Computed values

r²SCAN+rVV10 with HSE06 band edges run on Pb(100)/AgLaOS(001) (remark: this method failed a lab check: a barrier's change between two metals on one substrate) finished: Schottky barrier height for electrons = 1.44 eV, Schottky barrier height for holes = 0.954 eV
r2SCAN run on La3NiPd2 (#11) finished: PDOS(EF) of lanthanum 5d orbitals per eV per atom of La = 0.95, PDOS(EF) of lanthanum 4f orbitals per eV per atom of La = 0.087, PDOS(EF) of nickel 3d orbitals per eV per atom of Ni = 0.25, PDOS(EF) of palladium 4d orbitals per eV per atom of Pd = 0.11
HSE06 run on BiF4Li (#88), (101) slab, top layer F, then Li, from the bulk band edges finished: surface EA = 2.23 eV
r²SCAN+rVV10 run on Ba2OS (#31), T = 300 K finished: third-order force as a percentage of the second-order force for classical thermal displacements = 19, percentage contribution of four-phonon processes to the scattering of heat-carrying phonons = 11, percentage of κ_lat carried by phonon coherences = 9
a model fitted to full electron-phonon transport (PBEsol, on bands fitted to HSE06's, with spin-orbit coupling) run on chalcopyrite lithium gallium ditelluride finished: maximum n-type power factor (direction-averaged, from a model fitted to full matrix elements) = 4.6 μW/(cm K²)
r2SCAN run on Au6CuPd12 (#148) finished: electronic DOS at the Fermi energy = 0.79 per eV per atom
r²SCAN with HSE06 band edges run on scheelite-type rubidium metaperiodate, H interstitial, host decomposition products as atomic reservoirs finished: defect formation energy with EF halfway between the VBM and CBM = 0.66 eV
r2SCAN run on In2S6Ta3 (#155) finished: plasma frequency = 2.15 eV, rms Fermi velocity ⟨v_F²⟩^(1/2) = 4.05 ×10⁵ m/s, ρ0 × λ = 43.9 ×10⁻¹⁶ Ω m², ħω_p,min = 0.54 eV, largest principal plasma frequency = 2.60 eV, best-axis ρλ = 29.9 ×10⁻¹⁶ Ω m²
r2SCAN run on Zr2VRh5 (Pbam) finished: electric field gradient Vzz at Zr = -0.92 ×10²¹ V/m², electric field gradient asymmetry η at the zirconium nucleus = 0.82, Zr quadrupolar coupling magnitude = 3.91 MHz, position of the highest-frequency peak in the zirconium NQR spectrum = 1.07 MHz, electric field gradient Vzz at V = -2.64 ×10²¹ V/m², electric field gradient asymmetry η at the vanadium nucleus = 0.94
r2SCAN run on La8Sn5As (I-4) finished: magnetic moment = 0.00 μ_B/atom
DD-r²SCANH run on AgF3Na2 (#71) finished: calculated VBM–CBM gap = 6.13 eV
HSE06 run on AgScZn2 (#225) (remark: doubtful: it includes the strain energy of another functional's geometry) finished: formation energy per atom = -0.27 eV per atom
r2SCAN run on AgIrCl2F4 (C2/m) finished: saturation magnetization = 0.17 T, spin polarization at the Fermi level = -84 %
r²SCAN+rVV10 run on BiCa2SbZn (#59) finished: average volume per atom = 28.6 A^3/atom
r²SCAN+rVV10 with HSE06 band edges run on AsBaLi (#187), As vacancy (remark: further charges may be stable) finished: unpaired electron number in the q = +2 state = 1, unpaired electron number in the q = +1 state = 0.00
r²SCAN+rVV10 shifted to the HSE06 gap run on CsGdSTe (#187) finished: long-wavelength limit of the optical refractive index n∞ = 2.41, optical dielectric constant = 5.80, optical constant n at 589 nm = 2.68, optical birefringence (λ → ∞) = 0.104, optical birefringence at 589 nm = 0.254, direct absorption onset at α = 1 μm⁻¹ = 2.47 eV